DFT results

TaVGaC (space group P63mc) by r²SCAN -> electrons per atom (filled shells, Ga 4p) 2.2, band centre from the Fermi level (filled shells, Ga 4p) -3.46 eV, electrons per atom (filled shells, C 2p) 3.3, band centre from the Fermi level (filled shells, C 2p) -4.94 eV
TlCu(SeO4)(OH) (space group P21/m) by r²SCAN+U -> electrons per atom (filled shells, H 1s) 0.3, band centre from the valence band top (filled shells, H 1s) -6.04 eV, electrons per atom (filled shells, Se 4p) 1.4, band centre from the valence band top (filled shells, Se 4p) -5.66 eV, electrons per atom (filled shells, O 2p) 4.9, band centre from the valence band top (filled shells, O 2p) -2.85 eV
Li4Cd (space group C2/m) by r²SCAN -> electrons per atom (filled shells, Cd 4d) 10, band centre from the Fermi level (filled shells, Cd 4d) -8.89 eV
MgSc4S5 (space group I4/m) by r²SCAN -> electrons per atom (filled shells, Sc 3d) 2.0, electrons per atom (filled shells, S 3p) 4.9, band centre from the Fermi level (filled shells, S 3p) -5.64 eV
C14H11N3O4 (space group P21) by r²SCAN+rVV10 -> electrons per atom (filled shells, C 2p) 2.7, band centre from the valence band top (filled shells, C 2p) -4.72 eV, electrons per atom (filled shells, H 1s) 0.7, band centre from the valence band top (filled shells, H 1s) -6.13 eV, electrons per atom (filled shells, O 2p) 4.5, band centre from the valence band top (filled shells, O 2p) -3.02 eV
La3Rh2Al4 (space group C2/m) by r²SCAN -> electrons per atom (filled shells, Al 3p) 2.0, band centre from the Fermi level (filled shells, Al 3p) -2.20 eV
C14H7F4NO (space group P-1) by r²SCAN+rVV10 -> electrons per atom (filled shells, C 2p) 2.6, band centre from the valence band top (filled shells, C 2p) -5.65 eV, electrons per atom (filled shells, H 1s) 0.7, band centre from the valence band top (filled shells, H 1s) -5.93 eV, electrons per atom (filled shells, O 2p) 4.1, band centre from the valence band top (filled shells, O 2p) -4.82 eV
Ag2PbTiF8 (space group P2/m) by r²SCAN -> electrons per atom (filled shells, Ti 3d) 1.7, band centre from the valence band top (filled shells, Ti 3d) -5.74 eV, electrons per atom (filled shells, F 2p) 5.6, band centre from the valence band top (filled shells, F 2p) -4.34 eV